Computed values

monoclinic Y6ScInN8 (P2/m), neutral Sc interstitial (Sc_{i}), pure-element reservoirs, 32-atom supercell by PBEsol -> E_f 4.12 eV
monoclinic Ta2WV3C6 (C2/m), neutral Ta vacancy (Vac_{Ta}), pure-element reservoirs, 24-atom supercell by mBEEF (remark: doubtful: it includes the strain energy of another functional's geometry) -> E_f 3.94 eV
ZrRuAl (P31m), neutral Al vacancy, 27-atom cell, from the pure elements by SCAN (remark: doubtful: it includes the strain energy of another functional's geometry) -> E_f 3.06 eV
tetragonal La2Sc2Ge2N (I4/mmm), neutral Sc vacancy (VSc), pure-element reservoirs, 35-atom supercell by HSE06 (remark: doubtful: it includes the strain energy of another functional's geometry) -> E_f 2.70 eV
monoclinic Si3O4 (C2), neutral Si vacancy (VSi), μ_Si at the Si-rich limit by r2SCAN -> E_f 3.49 eV
c-boron nitride, neutral N vacancy (VN), μ_N at the N-rich limit by r2SCAN -> E_f 8.44 eV
rhombohedral BaRh2Zn (R3m), neutral Zn vacancy (VZn), pure-element reservoirs, 32-atom supercell by PBEsol -> E_f 1.88 eV
W4Mo2C3 (Cm), neutral W vacancy (site 1 of 3), 27-atom cell, from the pure elements by PET-OMAD-S (machine-learned potential) -> E_f 2.35 eV
Al7As5Sb2 (I-4m2), neutral Sb vacancy, 28-atom cell, from the pure elements by MACE-MPA-0 (machine-learned potential) -> E_f 2.77 eV
orthorhombic Sc5Rh2In4 (Pbam), neutral Sc vacancy (VSc), μ_Sc at the Sc-rich limit by r2SCAN -> E_f 1.72 eV
tetragonal Pd4Ag3Te (I4/mmm), neutral Te vacancy (VTe), pure-element reservoirs, 32-atom supercell by PBEsol -> E_f 2.31 eV
Ca2Pd3AgSb4 (P-4m2), neutral Ca-on-Pd antisite (5-fold site), 30-atom cell, from the pure elements by LDA (remark: doubtful: it includes the strain energy of another functional's geometry) -> E_f 0.45 eV
cubic dimagnesium silicide, neutral Mg vacancy (VMg), μ_Mg at the Mg-rich limit by r2SCAN -> E_f 1.73 eV
orthorhombic ordered InAs0.75Sb0.25 (Pmm2), neutral In vacancy (VIn) (next to 3 As and 1 Sb), pure-element reservoirs, 32-atom supercell by r2SCAN+D4 (remark: doubtful: the k-mesh, or the interpolation on it, may be too coarse) -> E_f 3.11 eV
triclinic BaCuN (P-1), neutral H interstitial (H_{i}), pure-element reservoirs, 36-atom supercell by r2SCAN+D4 (remark: doubtful: it includes the strain energy of another functional's geometry) -> E_f 0.17 eV
trigonal CrHfCN (P3m1), neutral C vacancy (VC) (site 2 of 3), pure-element reservoirs, 48-atom supercell by PBEsol -> E_f 0.84 eV
Sc6Ir5Pt (Cmmm), neutral Sc vacancy (next to 7 Ir, 1 Pt and 6 Sc), 36-atom cell, from the pure elements by PBEsol (remark: doubtful) -> E_f 3.82 eV
tetragonal TaVSi2As2 (P4mm), neutral As on the Si site (As_{Si}), pure-element reservoirs, 24-atom supercell by r2SCAN -> E_f 0.80 eV
In3GaN4 (Cm), neutral Ga vacancy, Ga-rich by r2SCAN -> E_f 5.61 eV
AuCu3-type ScPd3, neutral Sc vacancy (VSc), μ_Sc at the Sc-rich limit by r2SCAN -> E_f 4.94 eV
triclinic Ga2AlAsTe3 (P1), neutral Al vacancy (VAl), μ_Al at the Al-rich limit by r2SCAN -> E_f 3.09 eV
tetragonal Au3Ag2 (P4/m), neutral Au vacancy (VAu) (next to 4 Ag and 8 Au), 30-atom cell, Au-rich growth conditions by SevenNet-l3i5 (machine-learned potential) -> E_f 0.54 eV
tetragonal La3CuN3 (P4/mmm), neutral N vacancy (VN), μ_N at the N-rich limit by r2SCAN -> E_f 2.99 eV
Y3ScO6 (Cmc21), neutral Y-on-Sc antisite, 40-atom cell, from the pure elements by HSE06 -> E_f 0.52 eV